compound & symmetry & theory & result \\
\hline
VFe$_2$Pd$_6$ & Fmmm & r²SCAN & magnetisation μ$_{0M}$ 0.51 T; spin polarisation at the Fermi level -48 % \\
YFeRh$_4$Ga$_2$ & P4/mmm & r²SCAN & magnetisation μ$_{0M}$ 0.44 T; spin polarisation at the Fermi level -56 % \\
Zn$_3$Cr$_3$O$_8$ & R$\bar{3}$m & r2SCAN+U & magnetisation μ$_{0M}$ 0.64 T; spin polarisation at the Fermi level 100 % \\
La3Rb4Te8U & R-3m & r2SCAN+rVV10 & magnetisation μ$_{0M}$ 0.054 T \\